| crystal | space group | system | method | Seebeck coefficient at 300 K (doping 1e+18 per cm³) [μV/K] | Seebeck coefficient at 300 K (doping 1e+19 per cm³) [μV/K] | Seebeck coefficient at 300 K (doping 1e+20 per cm³) [μV/K] | Seebeck coefficient at 300 K (doping 1e+21 per cm³) [μV/K] |
|---|---|---|---|---|---|---|---|
| SnO | Pbcm | electrons | r²SCAN+SOC | -500 | -305 | -138 | -43 |